Computed values

We ran r2SCAN+U on VZnO3(0 1 0) (Cmcm) (O termination above ZnV, from the bulk band edges) and found that its surface electron affinity (EA) is 4.50 eV.

When a sheet of SnZnSSe is calculated with HISS (remark: doubtful), the electron affinity (EA) is 3.71 eV.

When the (001) surface of Li2TiF6 (P42/mnm) (ending in LiF2 over TiF2, from the bulk band edges) is calculated with DFT (r2SCAN), the surface electron affinity (EA) is 3.67 eV.

We ran DFT (r2SCAN) on a K substitutional on Li in a sheet of PdLi2I6 (1 in 8) and found that its electron affinity (EA) is 5.51 eV.

We ran DFT (r2SCAN) on clinopyroxene ZnSiO3(0 1 0) (Zn (out of ZnO2) termination above 2 O (out of ZnO2) and Zn, from the bulk band edges) and found that its surface electron affinity (EA) is 3.28 eV.

We ran r2SCAN+rVV10 on the (101) surface of Ca5SnTe6 (C2/m) (ending in Ca2Te2 (out of Ca5SnTe6) over Ca5SnTe6, from the bulk band edges) and found that its surface electron affinity (EA) is 2.53 eV.

When the (011) surface of SrMg2O3 (Immm) (ending in half a plane of Sr over O, from the bulk band edges) is calculated with DFT (r2SCAN), the surface electron affinity (EA) is -0.41 eV.

When double perovskite CuIrSr2O6(1 0 0) (5.3 Å film) is calculated with PBEsol+SOC (remark: not the ground state), the surface electron affinity (EA) is 4.78 eV.